First-principles data

r²SCAN predicts that NiAs-type MnSe [P6₃/mmc, no. 194] has a Néel temperature of 454 K, a magnetic transition temperature from mean-field theory (MFT) of 596 K, a paramagnetic Curie temperature θp of -718 K, a spin-wave bandwidth of 67 meV, a maximum spin wave speed c_max of 31 km s⁻¹ and a lowest magnon velocity of 20 km s⁻¹. Experiment gives MnSe (Fm-3m) a Néel temperature of 153 K (electrical resistance anomaly). Experiment gives MnSe (α, Fm-3m) a Curie-Weiss temperature of -361 K (magnetic susceptibility). r²SCAN gives La₃PdO₆ [R3̄, no. 148] a Néel temperature of 2.1 K, a magnetic transition temperature from mean-field theory (MFT) of 2.9 K, a paramagnetic Curie temperature θp of -2.9 K, a spin-wave bandwidth of 0.76 meV, a maximum spin wave speed c_max of 0.49 km s⁻¹ and a lowest magnon velocity of 0.39 km s⁻¹.